Simulation summary

HSE06 + SOC gives electron transport in rhombohedral TlScSe₂ (thallium scandium selenide) (#166) a highest power factor over relaxation time (300 K) of 14 ×10¹⁰ W/(m K² s), a highest power factor over relaxation time (600 K) of 37 ×10¹⁰ W/(m K² s) and a highest power factor over relaxation time (900 K) of 64 ×10¹⁰ W/(m K² s). r2SCAN + SOC gives electron transport in monoclinic lanthanum disilicate (#14) a highest power factor over relaxation time (300 K) of 3.2 ×10¹⁰ W/(m K² s), a highest power factor over relaxation time (600 K) of 7.5 ×10¹⁰ W/(m K² s) and a highest power factor over relaxation time (900 K) of 9.5 ×10¹⁰ W/(m K² s). r2SCAN + SOC gives holes in rhombohedral zinc cyanamide (#166) a highest power factor over relaxation time (300 K) of 66 ×10¹⁰ W/(m K² s), a highest power factor over relaxation time (600 K) of 120 ×10¹⁰ W/(m K² s) and a highest power factor over relaxation time (900 K) of 160 ×10¹⁰ W/(m K² s). r2SCAN + SOC predicts that electrons in Ba3BiN (P63/mmc) (remark: The undoped crystal's own electrons and holes change the coefficient by 10 μV/K or more up to 10¹⁸ per cm³ at 900 K, and the second set's often at heavier doping and lower temperature too. Those values hang on the gap, and on giving electrons and holes the same relaxation time. r2SCAN usually makes a gap too narrow. HSE06 gives these bands a gap of 0.99 eV) has a highest power factor over relaxation time (with a coefficient of at least 100 microvolt per K, 300 K) of 6.7 ×10¹⁰ W/(m K² s) and a highest power factor over relaxation time (with a coefficient of at least 100 microvolt per K, 600 K) of 27 ×10¹⁰ W/(m K² s). r2SCAN + SOC gives electrons in Cd3Zn2TeSe4 (Imm2) a highest power factor over relaxation time (300 K) of 1.2 ×10¹⁰ W/(m K² s), a highest power factor over relaxation time (600 K) of 3.4 ×10¹⁰ W/(m K² s) and a highest power factor over relaxation time (900 K) of 6.2 ×10¹⁰ W/(m K² s). HSE06 + SOC gives holes in MgZnS2 (R3m) a highest power factor over relaxation time (300 K) of 17 ×10¹⁰ W/(m K² s), a highest power factor over relaxation time (600 K) of 48 ×10¹⁰ W/(m K² s) and a highest power factor over relaxation time (900 K) of 78 ×10¹⁰ W/(m K² s). r2SCAN+U + SOC predicts that electron transport in orthorhombic Li₂NiO₂ has a highest power factor over relaxation time (300 K) of 15 ×10¹⁰ W/(m K² s), a highest power factor over relaxation time (600 K) of 39 ×10¹⁰ W/(m K² s) and a highest power factor over relaxation time (900 K) of 55 ×10¹⁰ W/(m K² s). HSE06 + SOC gives electron transport in monoclinic Ba₂SrAl₂As₄ (barium strontium aluminum arsenide) (#12) a highest power factor over relaxation time (300 K) of 4.4 ×10¹⁰ W/(m K² s), a highest power factor over relaxation time (600 K) of 14 ×10¹⁰ W/(m K² s) and a highest power factor over relaxation time (900 K) of 27 ×10¹⁰ W/(m K² s).